Calculated properties

Ba2PdGa (R3m) by HSE06 hybrid DFT -> unit cell volume (hexagonal axes) 473.4 Å³, number of formula units Z 3
Ti3Nb3Sn2 (R32) by r2SCAN meta-GGA -> unit cell volume (hexagonal axes) 439.0 Å³, number of formula units Z 3, volume per atom 18.29 Å³
Ac2TiMoO6 (P21/c) by r2SCAN+U -> unit cell volume (20 atoms) 272.4 Å³, volume per atom 13.62 Å³
PtWS4 (P2/m) by rev-vdW-DF2 -> unit cell volume (6 atoms) 113.4 Å³, volume per atom 18.90 Å³
CoNi2In3 (Cmmm) by r2SCAN meta-GGA -> unit cell volume (12 atoms) 209.2 Å³
Pt3O4 (Pm-3n) by SG4 -> unit cell volume 173.3 Å³, number of atoms in the cell 14
LiSrSb (P4/nmm) by r2SCAN+SOC -> unit cell volume 167.2 Å³, number of atoms in the cell 6
Rb2Zn3Mo6O16 (P-3m1) by r2SCAN meta-GGA -> unit cell volume 352.4 Å³, number of atoms in the cell 27, volume per atom 13.05 Å³
InAuSb (F-43m) by HSE12s -> unit cell volume (Z = 4) 301.4 Å³
KSnFI2 (P21/m) by rVV10 -> unit cell volume 321.5 Å³, number of formula units Z 2
BaCeTiN3 (P21/c) by r2SCANh -> unit cell volume 418.1 Å³, number of formula units Z 4, volume per atom 17.42 Å³
La2O3 (P-3m1) by r2SCAN+D4 -> unit cell volume 81.48 Å³, number of atoms in the cell 5
VNiAg (Imm2) by PET-OMat-S (machine-learned potential) -> unit cell volume 82.70 Å³, number of formula units Z 2, volume per atom 13.78 Å³
B2 FeTi by DFT (PBE) -> unit cell volume (2 atoms) 25.75 Å³, volume per atom 12.87 Å³
AgTl2AlF6 (Fm-3m) by PET-MAD-S 1.6 (machine-learned potential) -> unit cell volume 607.8 Å³, number of atoms in the cell 40, volume per atom 15.19 Å³
Sc3CoZn2 (P4/mmm) by DFT (PBEsol) -> unit cell volume (6 atoms) 101.1 Å³, volume per atom 16.85 Å³
Pd12Te (P-1) by r2SCAN meta-GGA -> unit cell volume (Z = 2) 402.5 Å³
ZrTi2C (P63/mmc) by r2SCAN meta-GGA -> unit cell volume (Z = 2) 125.6 Å³, volume per atom 15.70 Å³
W8AlB3 (P422) by PET-OMat-S (machine-learned potential) -> unit cell volume (12 atoms) 158.2 Å³
Pt3Ni7 (Amm2) by r2SCAN meta-GGA -> unit cell volume (Z = 2) 242.9 Å³
YVSe4 (I41/a) by DFT (PBEsol) -> unit cell volume (Z = 4) 580.4 Å³
Pd3Te4 (R-3m) by r2SCAN+rVV10 -> unit cell volume (hexagonal axes) 488.5 Å³, number of formula units Z 3
Li3GeBO5 (Pna21) by B3LYP -> unit cell volume 365.2 Å³, number of formula units Z 4, volume per atom 9.130 Å³
SnPtS2Se2 (Cm) by rVV10 -> unit cell volume (12 atoms) 277.4 Å³